DFT results

Formula & Symmetry & Case & Theory & Smaller of the magnetic-ion shares of the valence and conduction band edge states in DMFT, taken as 0 when no gap exists or a wide band sets it [%] \\
\hline
Mn2InC & P63/mmc & double counting: fixed, bands: r2scan, kelvin: 600 & r2SCAN+DMFT at 600 K with a fixed double counting & 0.00 \\
Ca$_3$La$_2$Fe$_2$Nb$_2$As$_2$N$_6$S & I4/mmm & double counting: fixed, bands: r2scan, kelvin: 600 & r2SCAN+DMFT at 600 K with a fixed double counting & 0.00 \\